First-principles data

* orthorhombic BaO<sub>6</sub>Cl<sub>2</sub> [#43]: SevenNet-0 (machine-learned potential) unit cell volume (72 atoms) 1287 Å³